When CsTl(SeO$_4$)$_2$ (space group R$\bar{3}$, No. 148) is calculated with r²SCAN, the m$_e$* (∥ ab) is 0.62 m₀ and the effective electron mass in the c direction is 1.3 m₀.

When LuSBr (space group Pmmn, No. 59) is calculated with r2SCAN+rVV10, the electron m* (∥ a) is 0.36 m₀, the effective electron mass in the c direction is 0.96 m₀ and the electron effective mass along the b axis is 1.4 m₀.

We ran r2SCAN+rVV10 on C14H10AgN5O3S2 (space group P2/c) and found that its m$_n$* at 4° to the bc-plane normal is 3.4 m₀, its electron effective mass at 4° from the c axis is 6.8 m₀ and its electron effective mass along the b axis is 20 m₀.

We ran r²SCAN on NaCaPO$_4$ (space group Cmcm, No. 63) and found that its effective electron mass in the c direction is 0.48 m₀, its electron m* (∥ a) is 0.52 m₀ and its electron effective mass along the b axis is 0.53 m₀.

When UNd2Se5 (space group #62) is calculated with r2SCAN+rVV10, the electron effective mass along the b axis is 0.96 m₀, the electron m* (∥ a) is 1.5 m₀ and the effective electron mass in the c direction is 2.1 m₀.

When Rb$_2$PbCeSe$_4$ (space group P2/m, No. 10) is calculated with r2SCAN+rVV10, the electron effective mass along the b axis is 6.8 m₀.

We ran r2SCAN+U on NaLiTi$_2$O$_4$ (space group P1, No. 1) and found that its electron m* (∥ a) is 0.86 m₀, its m$_e$* at 11° from [01$\bar{1}$] is 1.6 m₀ and its m$_e$* at 9° from [011] is 4.0 m₀.

When C13H13NOS (space group Pc) is calculated with r2SCAN+rVV10, the electron effective mass along the b axis is 0.95 m₀, the electron effective mass at 2° from the c axis is 3.6 m₀ and the m$_n$* at 2° to the bc-plane normal is 38 m₀.

When Y$_2$GeMoO$_8$ (space group I$\bar{4}$, No. 82) is calculated with r²SCAN, the m$_e$* (∥ ab) is 2.5 m₀.

When Sr$_7$CaRh$_2$O$_{12}$ (space group R32, No. 155) is calculated with r²SCAN, the m$_e$* (∥ ab) is 5.7 m₀ and the effective electron mass in the c direction is 7.0 m₀.

When LiSc(CO3)2 (space group R-3) is calculated with r²SCAN, the m$_e$* (∥ ab) is 1.9 m₀ and the effective electron mass in the c direction is 4.8 m₀.

We ran r2SCAN+rVV10 on RbAu$_2$PS$_4$ (space group I222, No. 23) and found that its electron effective mass along the b axis is 0.60 m₀, its electron m* (∥ a) is 0.61 m₀ and its effective electron mass in the c direction is 0.63 m₀.

When AgPtF4 (space group I4/mcm) is calculated with r²SCAN, the m$_e$* (∥ ab) is 3.2 m₀.

When C$_{14}$H$_{20}$CoSi$_2$ (space group P2$_1$, No. 4) is calculated with r2SCAN+rVV10, the electron m* (∥ a) is 2.8 m₀ and the electron effective mass along the b axis is 4.3 m₀.

We ran r²SCAN on Rb$_2$KMg$_2$H$_7$ (space group I4/mmm, No. 139) and found that its m$_e$* (∥ ab) is 0.60 m₀ and its effective electron mass in the c direction is 3.4 m₀.

When WMo$_3$Se$_2$S$_6$ (space group P$\bar{6}$m2, No. 187) is calculated with r2SCAN+rVV10, the m$_e$* (∥ ab) is 0.45 m₀.

When YMnInS$_3$ (space group Pnma, No. 62) is calculated with r²SCAN, the electron effective mass along the b axis is 0.62 m₀, the effective electron mass in the c direction is 1.2 m₀ and the electron m* (∥ a) is 2.1 m₀.

When SrSn$_4$Te$_6$ (space group P1, No. 1) is calculated with r2SCAN+rVV10, the electron effective mass m$_e$* at 14° from the (001) normal is 0.14 m₀, the m$_e$* at 24° from b is 1.6 m₀ and the m$_e$* at 21° from [1$\bar{1}$0] is 3.0 m₀.

We ran r²SCAN on SrV$_2$O$_6$ (space group C2/c, No. 15) and found that its electron effective mass at 3° from the c axis is 1.7 m₀, its electron effective mass along the b axis is 4.7 m₀ and its m$_n$* at 3° to the bc-plane normal is 12 m₀.

We ran r²SCAN on NH$_4$Li$_2$Be$_2$F$_7$ (space group Pnma, No. 62) and found that its electron effective mass along the b axis is 0.64 m₀, its effective electron mass in the c direction is 0.65 m₀ and its electron m* (∥ a) is 0.67 m₀.

We ran r²SCAN on Li3Mg2TaO6 (space group C2/m) and found that its electron effective mass along the b axis is 1.2 m₀, its m$_e$* at 4° from [101] is 1.3 m₀ and its m$_e$* at 4° from [10$\bar{1}$] is 3.7 m₀.

When MnSb$_4$SeS$_6$ (space group C2/m, No. 12) is calculated with r2SCAN+rVV10, the electron effective mass along the b axis is 0.14 m₀, the effective mass of electrons at an angle of 3° to the crystallographic a axis is 0.20 m₀ and the electron effective mass m$_e$* at 3° from the (001) normal is 0.78 m₀.

When NaBr·2H$_2$O (space group P2$_1$/c, No. 14) is calculated with r2SCAN+rVV10, the electron effective mass along the b axis is 0.42 m₀, the electron effective mass m$_e$* at 12° from the (001) normal is 0.43 m₀ and the effective mass of electrons at an angle of 12° to the crystallographic a axis is 0.45 m₀.

We ran r²SCAN on CaV$_2$O$_6$ (space group C2/m, No. 12) and found that its electron effective mass along the b axis is 4.2 m₀, its electron effective mass m$_e$* at 29° from the (001) normal is 14 m₀ and its effective mass of electrons at an angle of 29° to the crystallographic a axis is 39 m₀.